Computed values

Crystal; Symmetry; Functional; E_hull [meV/atom]; Atomisation energy per atom [eV per atom]; Total DOS at the Fermi energy [per eV per atom]; γ_bare [mJ/(mol K²)]; Density [g/cm³]
Sc2VCo3; P63/mmc; r2SCAN; 57; 4.69; 0.80; 11.34; 6.38